With r2SCAN+U, we obtain for FeTaO4 in Cmm2 a size of the spin moment per iron atom with spin-orbit interaction included of 4.00 μ_B and a total spin magnetization with SOC of 1.67 μB per formula unit. Calculations on LaCoHf₂N₄ in Cmcm with r²SCAN yield a size of the spin moment per cobalt atom with spin-orbit interaction included of 1.69 μ_B and a total spin magnetization with SOC of 2.03 μB per formula unit. With r2SCAN+U, we obtain for Na3CeI6 in C2 a size of the spin moment per cerium atom with spin-orbit interaction included of 1.02 μ_B and a total spin magnetization with SOC of 0.99 μB per formula unit. Calculations on CeSbBr₆ in C2/m with r2SCAN+rVV10 yield a size of the spin moment per cerium atom with spin-orbit interaction included of 1.00 μ_B and a total spin magnetization with SOC of 0.99 μB per formula unit. Calculations on Mn₃NiPt₄ in I4/mmm with r²SCAN yield a size of the spin moment per manganese atom with spin-orbit interaction included of 3.97 μ_B, a size of the spin moment per nickel atom with spin-orbit interaction included of 1.06 μ_B and a size of the spin moment per platinum atom with spin-orbit interaction included of 0.16 μ_B. Calculations on Hf₂ZrCo₃ in P4/mmm with r²SCAN yield a size of the spin moment per hafnium atom with spin-orbit interaction included of 0.19 μ_B, a size of the spin moment per zirconium atom with spin-orbit interaction included of 0.21 μ_B, a size of the spin moment per cobalt atom with spin-orbit interaction included of 1.47 μ_B and a total spin magnetization with SOC of 2.93 μB per formula unit. With r²SCAN, we obtain for Ca₂NpTaN₅ in Cmc2₁ a size of the spin moment per neptunium atom with spin-orbit interaction included of 1.01 μ_B. Calculations on Na₂InPuF₈ in Pmmm with r²SCAN yield a size of the spin moment per plutonium atom with spin-orbit interaction included of 4.29 μ_B and a total spin magnetization with SOC of 4.85 μB per formula unit. Calculations on CoRh₄Ir₅ in P4/mmm with r²SCAN yield a size of the spin moment per cobalt atom with spin-orbit interaction included of 1.92 μ_B. With r2SCAN+rVV10, we obtain for Cs4La3PuS8 in R-3m a size of the spin moment per plutonium atom with spin-orbit interaction included of 4.58 μ_B and a total spin magnetization with SOC of 4.85 μB per formula unit. Calculations on K₂TlMnBr₆ in P-1 with r2SCAN+U+rVV10 yield a size of the spin moment per manganese atom with spin-orbit interaction included of 4.45 μ_B. Calculations on Ca₂RhSnO₆ in P2₁/c with r²SCAN yield a size of the spin moment per rhodium atom with spin-orbit interaction included of 0.49 μ_B. Calculations on CuPdTeO₆ in C2/c with r2SCAN+U yield a size of the spin moment per copper atom with spin-orbit interaction included of 0.76 μ_B. With r2SCAN+rVV10, we obtain for CsMnSbSe3 in Cmc21 a size of the spin moment per manganese atom with spin-orbit interaction included of 4.20 μ_B. With r²SCAN, we obtain for BaEu2PtO5 in P-4b2 a size of the spin moment per europium atom with spin-orbit interaction included of 6.05 μ_B and a total spin magnetization with SOC of 12.00 μB per formula unit. Calculations on MnPdPtAl in F-43m with r²SCAN yield a size of the spin moment per manganese atom with spin-orbit interaction included of 4.04 μ_B. With r²SCAN, we obtain for Yb3Pd4Ge4 in Immm a size of the spin moment per ytterbium atom with spin-orbit interaction included of 0.14 μ_B and a total spin magnetization with SOC of 0.27 μB per formula unit. With r²SCAN, we obtain for AgPbCdO₄ in Imma a size of the spin moment per silver atom with spin-orbit interaction included of 0.43 μ_B. With r²SCAN, we obtain for Sc₂Mn₃Ir in P6₃/mmc a size of the spin moment per scandium atom with spin-orbit interaction included of 0.23 μ_B and a total spin magnetization with SOC of 2.45 μB per formula unit. With r2SCAN+U, we obtain for Li₂TlCoO₄ in I-42m a size of the spin moment per cobalt atom with spin-orbit interaction included of 2.84 μ_B, a size of the spin moment per oxygen atom with spin-orbit interaction included of 0.19 μ_B and a total spin magnetization with SOC of 4.00 μB per formula unit. With r2SCAN+rVV10, we obtain for RbHgUCl₆ in P-31c a size of the spin moment per uranium atom with spin-orbit interaction included of 1.03 μ_B. Calculations on Ca2NiWO6 in P21/c with r2SCAN+U yield a size of the spin moment per nickel atom with spin-orbit interaction included of 1.70 μ_B. With r²SCAN, we obtain for TlAmMo2O8 in P4/nnc a size of the spin moment per americium atom with spin-orbit interaction included of 5.33 μ_B and a total spin magnetization with SOC of 5.84 μB per formula unit. With r²SCAN, we obtain for KYb2F7 in Cmmm a size of the spin moment per ytterbium atom with spin-orbit interaction included of 0.89 μ_B and a total spin magnetization with SOC of 1.84 μB per formula unit. Calculations on LiCa₂PuTe₄ in P2/m with r2SCAN+rVV10 yield a size of the spin moment per plutonium atom with spin-orbit interaction included of 4.77 μ_B. Calculations on Pu₂BrCl₅ in Pm with r2SCAN+rVV10 yield a size of the spin moment per plutonium atom with spin-orbit interaction included of 4.60 μ_B. Calculations on CuPdPt2O6 in Cmmm with r²SCAN yield a size of the spin moment per copper atom with spin-orbit interaction included of 0.62 μ_B. With r²SCAN, we obtain for Tl₃MnCr₃Se₈ in R-3m a size of the spin moment per manganese atom with spin-orbit interaction included of 3.59 μ_B, a size of the spin moment per chromium atom with spin-orbit interaction included of 2.95 μ_B and a total spin magnetization with SOC of 12.08 μB per formula unit. With r²SCAN, we obtain for HfZrCo₄ in F-43m a size of the spin moment per hafnium atom with spin-orbit interaction included of 0.29 μ_B, a size of the spin moment per zirconium atom with spin-orbit interaction included of 0.33 μ_B, a size of the spin moment per cobalt atom with spin-orbit interaction included of 1.36 μ_B and a total spin magnetization with SOC of 4.03 μB per formula unit. Calculations on RbNaHgF6 in P312 with r²SCAN yield a size of the spin moment per mercury atom with spin-orbit interaction included of 0.58 μ_B, a size of the spin moment per fluorine atom with spin-orbit interaction included of 0.23 μ_B and a total spin magnetization with SOC of 1.96 μB per formula unit. Calculations on Na₂HgMnBr₆ in R3 with r2SCAN+U+rVV10 yield a size of the spin moment per manganese atom with spin-orbit interaction included of 4.53 μ_B. With r²SCAN, we obtain for Ba2CuUO6 in I4/m a size of the spin moment per copper atom with spin-orbit interaction included of 0.64 μ_B.